First-principles data

## monoclinic ordered Cs0.5Rb0.5TlBr2 (No. 10)
r2SCAN+rVV10 results
quadrupole coupling size (Rb): 3.95 MHz
highest NQR line (Rb): 2.06 MHz

## BaSrCuAl (R3m)
r2SCAN+rVV10 results
quadrupole coupling size (Cu): 23.2 MHz
highest NQR line (Cu): 11.6 MHz